Calculated properties

La6Al2GeS14 in P3, #143 was studied in r²SCAN (remark: signs depend on the cell's orientation), where its d11 coefficient equals -0.4 pC/N, its d14 coefficient equals -0.8 pC/N, its d15 coefficient equals -4.9 pC/N, its d22 coefficient equals -0.6 pC/N, its d31 coefficient equals -7.0 pC/N and its d33 coefficient equals 13.9 pC/N.